Computed values

We ran r2SCAN on ZnAu(CN)₃ (space group Ima2) and found that its static dielectric constant is 3.0.